formula	symmetry	system	theory	result
Ru2Ba3O9(0001) surface	R-3m	slab: large	r²SCAN	Ead of H using r²SCAN -1.59 eV
HgAuRe2Ti3(001) surface	P4/mmm	-	r²SCAN	Ead of H using r²SCAN -0.04 eV
Sn2Co6B(111) surface	Fm-3m	-	r²SCAN	Ead of H using r²SCAN -0.835 eV; ΔE_ads(CO) at the r²SCAN level -2.00 eV; difference in adsorption energy (H minus CO) at the r2SCAN level 1.16 eV